Simulation summary

When BaBi2S6 (P-31m) is calculated with LDA, the conventional cell volume is 255.5 Å³ and the number of formula units Z is 1.